Computed values

With DFT-r2SCAN, we obtain for tetragonal VMnFeMg (space group P4/nmm) (remark: doubtful) a conventional cell volume (Z = 2) of 120.4 Å³.
With DFT-HSE06, we obtain for monoclinic Sr₂Ca₄SeTe₅ (space group C2/m) a conventional cell volume (Z = 2) of 792.9 Å³.
With DFT-r2SCAN, we obtain for CsCl-type cesium auride (space group Pm3̄m) a conventional cell volume (Z = 1) of 78.39 Å³ and a volume per atom of 39.19 Å³.
Calculations on monoclinic Li₅TaS₅ (space group C2/m) with LAK yield a conventional cell volume (Z = 2) of 409.5 Å³.
Calculations on Li2Ga2S3Te (space group C2) with DFT-r2SCAN yield a conventional cell volume of 357.4 Å³ and a number of atoms in the cell of 16.
Calculations on tetragonal CsKTa₂O₆ (space group P4/mmm) with r2SCAN+rVV10 yield a conventional cell volume of 131.8 Å³ and a number of formula units Z of 1.
With mBEEF, we obtain for rhombohedral MgSiS₃ (space group R3̄) a conventional cell volume (hexagonal axes) of 529.4 Å³, a number of formula units Z of 6 and a volume per atom of 17.65 Å³.
With PET-MAD-S 1.6 (machine-learned potential), we obtain for tetragonal CdGa₂Te₄ (cadmium gallium telluride) (space group P4̄2m) a conventional cell volume (7 atoms) of 228.8 Å³.
Calculations on trigonal AuSb₈ (space group P3̄m1) with DFT-r2SCAN yield a conventional cell volume (Z = 1) of 265.7 Å³.
Calculations on tetragonal W₂FePt₉ (space group P4/mmm) with DFT-HSE06 yield a conventional cell volume of 180.7 Å³ and a number of atoms in the cell of 12.
With DFT-HSE06, we obtain for willemite-type zinc germanate a conventional cell volume (hexagonal axes, Z = 18) of 1691 Å³.
With DFT-HSE06, we obtain for monoclinic MgV₂O₆ (magnesium metavanadate) (space group C2/c) a conventional cell volume of 489.8 Å³ and a number of formula units Z of 4.